Computed values

compound  space group  method  average LO phonon energy [meV]
β-FeSi2  -  r2SCAN  57
La3WO6Cl3  P63/m, No. 176  r2SCAN  51